Calculated properties

| compound | space group | method | remark | formation energy [eV per atom] |
|---|---|---|---|---|
| TiMoIrO9 | P4mm | HSE06 | doubtful: the cell isn't fully relaxed | -1.2 |
| ordered FeRh2In0.5Al0.5 | P4/mmm | r²SCAN | - | -0.5 |
| Cu3SF | P1 | r²SCAN+rVV10 | - | -0.6 |
| Zr2Ni6Al5 | Pm-3 | r²SCAN | - | -0.6 |
| Cu3TeS3F | R3m | r²SCAN | - | -0.5 |
| CsAcMo2O8 | P-3m1 | r²SCAN | - | -2.6 |
| Pb6(Te2O6)(TeO3)2Br4 | C2/m | r²SCAN | - | -1.2 |
| Li2PtP | R3m | r²SCAN | - | -0.8 |
| InBi | P4/mmm | PBEsol | - | 0.0 |
| ordered PbHf0.5Zr0.5O3 | P1 | LDA | doubtful: it includes the strain energy of another functional's geometry | -2.9 |
| CaMg5Bi4 | P-3m1 | r²SCAN+rVV10 | - | -0.5 |
| Er3Ag3Ga8 | Immm | r²SCAN | - | -0.5 |
| CuZn2AlS4 | I-42m | r²SCANh | - | -1.0 |
| LiTcO2 | R-3m | SCAN | - | -1.7 |
| TaNb2W3 | P4/mmm | MACE-MPA-0 (machine-learned potential) | - | -0.1 |
| BeSiSb2 | I-42d | r²SCAN+SOC | - | 0.0 |